BaZn(SeO4)2 [R-3]
functional: r2SCAN meta-GGA
electron mass (in the ab plane): 0.48 m_e
electron mass (along c): 0.61 m_e

LaCo2Al3 [Cmcm, no. 63]
functional: r2SCAN meta-GGA
mean Bader charge (La): 1.26 e
mean Bader charge (Co): -2.27 e
mean Bader charge (Al): 1.09 e

TmIn [Pm-3m]
functional: r2SCAN meta-GGA
plasma frequency: 4.66 eV
rms Fermi velocity: 6.52 ×10⁵ m/s
resistivity times mean free path: 16.3 ×10⁻¹⁶ Ω m²

Zn0.75Mn0.25V2O4 [I41/a, no. 88], random substitutional alloy
functional: r²SCAN+U
formation energy: -2.36 eV per atom

Zn3InGaO6 [R3m, no. 160], conduction-band electrons
functional: HSE06+SOC
highest power factor over relaxation time (300 K): 2.1 ×10¹⁰ W/(m K² s)
highest power factor over relaxation time (600 K): 5.7 ×10¹⁰ W/(m K² s)
highest power factor over relaxation time (900 K): 10 ×10¹⁰ W/(m K² s)

Mg4Sb2O9 [P-3c1, no. 165], F_O defect, site 12g at 0.03 0.35 0.91
functional: r²SCAN with HSE06 band edges
zero phonon line (hole capture at charge 0): 3.84 eV
relaxation energy (hole capture at charge 0): 1.64 eV
mean phonon energy (hole capture at charge 0): 54 meV
lower bound on the Huang Rhys factor (hole capture at charge 0): 30.6
classical barrier to nonradiative capture (hole capture at charge 0): 0.73 eV
emission peak if radiative (hole capture at charge 0): 2.19 eV

hexagonal LaSeF(0001)/hexagonal MoTe2(0001)
functional: r²SCAN+rVV10
work of separation: 0.195 J/m²
shortest distance across: 2.98 Å
interface dipole: 0.0204 eV

Mg2NbAg3 [P4/mmm, no. 123], on the lattice of Mg2NbPd3
functional: DFT (PBEsol)
phonon-limited resistivity at 300 K: 8.3 μΩ cm

Ca2P2Se6 (010) [P21/c, no. 14], terminated by Se over Se and CaP, from the bulk band edges
functional: r2SCAN meta-GGA
surface electron affinity: 3.57 eV

Hg2RhAl3 [R-3m, no. 166], at 10 GPa
functional: DFT (PBEsol)
elastic constant C33: 333.2 GPa
elastic constant C44: 55.18 GPa
Poisson's ratio (Hill average): 0.356
longitudinal speed of sound in a polycrystal: 4.575 km/s
transverse speed of sound in a polycrystal: 2.163 km/s
elastic Debye temperature: 288.1 K

pyrite-type MnTe2 [Pa-3]
functional: BLYP
formation energy: -0.10 eV per atom
measured: formation enthalpy -30 kcal/mol (298 K)

HfRh5Si [P4/mmm, no. 123]
functional: r2SCAN meta-GGA
formation energy: -0.70 eV per atom

CdAsSe3 [R-3, no. 148], on the lattice of CdPSe3
functional: r²SCAN+D3(BJ)
lowest optical phonon at the zone centre (negative if imaginary): 28.90 cm⁻¹

Zr6Mn7 [C2/m]
functional: r2SCAN meta-GGA
electrons per atom (filled shells, Zr 4d): 3.2
band centre from the Fermi level (filled shells, Zr 4d): -1.48 eV
electrons per atom (filled shells, Mn 3d): 5.6
band centre from the Fermi level (filled shells, Mn 3d): -2.77 eV

SrNiCoSn2 [P4/nmm, no. 129], +1% biaxial strain in the (001) plane
functional: TM
density of states within about 0.2 eV of the Fermi level: 0.859 states/eV per atom

stannite Cu2HgSiTe4 [I-42m, no. 121], Cr_Cu defect
functional: HSE06 hybrid DFT
relaxation energy (electron capture at charge +1): 0.09 eV
emission width at 300 K (electron capture at charge +1): 0.16 eV